Computed values

Calculations on V4MoFe3 [Pmmm] with r2SCAN meta-GGA yield an electronic density of states at the Fermi level N(EF) of 0.73 per eV per atom.